Computed values

Ga$_{4}$SnTeSe$_{3}$ in Pnma | r2SCAN+rVV10 | Fröhlich polaron coupling constant α$_{e}$ of conduction-band electrons: 0.40 | binding energy of the large electron polaron: 10.1 meV | Fröhlich α$_{h}$: 0.52 | large hole polaron binding energy: 13.2 meV | mode-averaged longitudinal polar-optical phonon energy: 25 meV
BiGeSbO$_{6}$ in P312 | DFT (r2SCAN) | Fröhlich polaron coupling constant α$_{e}$ of conduction-band electrons: 1.90 | binding energy of the large electron polaron: 110.5 meV | Fröhlich α$_{h}$: 2.29 | large hole polaron binding energy: 134.3 meV | mode-averaged longitudinal polar-optical phonon energy: 57 meV | high-frequency dielectric constant ε$_{∞}$ used in the polaron model: 4.63
PdSO$_{4}$ in C2/c | DFT (r2SCAN) | Fröhlich polaron coupling constant α$_{e}$ of conduction-band electrons: 2.18 | binding energy of the large electron polaron: 186.0 meV | mode-averaged longitudinal polar-optical phonon energy: 83 meV | high-frequency dielectric constant ε$_{∞}$ used in the polaron model: 3.86 | total (electronic + ionic) dielectric constant used for polaron modeling: 5.6
γ-CuI | r2SCAN+rVV10 | Fröhlich polaron coupling constant α$_{e}$ of conduction-band electrons: 0.33 | binding energy of the large electron polaron: 6.2 meV | Fröhlich α$_{h}$: 0.68 | large hole polaron binding energy: 12.9 meV | total (electronic + ionic) dielectric constant used for polaron modeling: 6.9 | mode-averaged longitudinal polar-optical phonon energy: 19 meV
TlVO$_{3}$·H$_{2}$O in P2$_{1}$ | DFT (r2SCAN) | Fröhlich polaron coupling constant α$_{e}$ of conduction-band electrons: 9.72 | Fröhlich α$_{h}$: 7.61 | high-frequency dielectric constant ε$_{∞}$ used in the polaron model: 3.73 | total (electronic + ionic) dielectric constant used for polaron modeling: 12.3 | mode-averaged longitudinal polar-optical phonon energy: 40 meV
Al$_{4}$CO$_{4}$ in Cm | DFT (r2SCAN) | Fröhlich polaron coupling constant α$_{e}$ of conduction-band electrons: 1.09 | binding energy of the large electron polaron: 111.5 meV | Fröhlich α$_{h}$: 5.01 | high-frequency dielectric constant ε$_{∞}$ used in the polaron model: 3.13 | total (electronic + ionic) dielectric constant used for polaron modeling: 5.9 | mode-averaged longitudinal polar-optical phonon energy: 101 meV
kyawthuite (BiSbO$_{4}$) in C2/c | DFT (r2SCAN) | Fröhlich polaron coupling constant α$_{e}$ of conduction-band electrons: 2.38 | binding energy of the large electron polaron: 144.2 meV | mode-averaged longitudinal polar-optical phonon energy: 58 meV | high-frequency dielectric constant ε$_{∞}$ used in the polaron model: 4.95 | total (electronic + ionic) dielectric constant used for polaron modeling: 19.8
Sr$_{2}$MgP$_{2}$ in Cmc2$_{1}$ | r2SCAN+rVV10 | Fröhlich polaron coupling constant α$_{e}$ of conduction-band electrons: 0.96 | binding energy of the large electron polaron: 34.4 meV | Fröhlich α$_{h}$: 1.31 | large hole polaron binding energy: 47.6 meV | mode-averaged longitudinal polar-optical phonon energy: 36 meV | total (electronic + ionic) dielectric constant used for polaron modeling: 13.5
InBr$_{3}$ in C2/m | r2SCAN+rVV10 | Fröhlich polaron coupling constant α$_{e}$ of conduction-band electrons: 1.85 | binding energy of the large electron polaron: 39.5 meV | large hole polaron binding energy: 88.8 meV | mode-averaged longitudinal polar-optical phonon energy: 21 meV | total (electronic + ionic) dielectric constant used for polaron modeling: 7.0
BiNbO$_{4}$ in C2/c | DFT (r2SCAN) | Fröhlich polaron coupling constant α$_{e}$ of conduction-band electrons: 3.04 | binding energy of the large electron polaron: 188.0 meV | Fröhlich α$_{h}$: 2.27 | large hole polaron binding energy: 139.4 meV | high-frequency dielectric constant ε$_{∞}$ used in the polaron model: 6.15 | total (electronic + ionic) dielectric constant used for polaron modeling: 59.9
LiZnF$_{3}$ in R3c | DFT (r2SCAN) | Fröhlich polaron coupling constant α$_{e}$ of conduction-band electrons: 3.68 | binding energy of the large electron polaron: 227.7 meV | mode-averaged longitudinal polar-optical phonon energy: 59 meV | high-frequency dielectric constant ε$_{∞}$ used in the polaron model: 2.27 | total (electronic + ionic) dielectric constant used for polaron modeling: 8.4
Zn2(SO4)S in P21 | DFT (r2SCAN) | Fröhlich polaron coupling constant α$_{e}$ of conduction-band electrons: 2.01 | binding energy of the large electron polaron: 88.8 meV | high-frequency dielectric constant ε$_{∞}$ used in the polaron model: 3.44 | total (electronic + ionic) dielectric constant used for polaron modeling: 8.2 | mode-averaged longitudinal polar-optical phonon energy: 43 meV
LuHS in P-6m2 | r2SCAN+D4 | Fröhlich polaron coupling constant α$_{e}$ of conduction-band electrons: 0.52 | binding energy of the large electron polaron: 30.4 meV | Fröhlich α$_{h}$: 0.48 | large hole polaron binding energy: 27.8 meV | total (electronic + ionic) dielectric constant used for polaron modeling: 13.3 | mode-averaged longitudinal polar-optical phonon energy: 59 meV
NaAgF$_{2}$ in R$\bar{3}$m | DFT (r2SCAN) | Fröhlich polaron coupling constant α$_{e}$ of conduction-band electrons: 2.82 | binding energy of the large electron polaron: 102.0 meV | mode-averaged longitudinal polar-optical phonon energy: 36 meV | high-frequency dielectric constant ε$_{∞}$ used in the polaron model: 3.00 | total (electronic + ionic) dielectric constant used for polaron modeling: 5.0
Li$_{6}$BeO$_{4}$ in Cmcm | DFT (r2SCAN) | Fröhlich polaron coupling constant α$_{e}$ of conduction-band electrons: 2.29 | binding energy of the large electron polaron: 231.5 meV | effective mass of the large electron polaron: 1.195 m_e | large hole polaron binding energy: 502.7 meV | high-frequency dielectric constant ε$_{∞}$ used in the polaron model: 2.74
NaTlO$_{2}$ in R$\bar{3}$m | DFT (r2SCAN) | Fröhlich polaron coupling constant α$_{e}$ of conduction-band electrons: 1.10 | binding energy of the large electron polaron: 62.8 meV | Fröhlich α$_{h}$: 3.29 | large hole polaron binding energy: 193.0 meV | mode-averaged longitudinal polar-optical phonon energy: 56 meV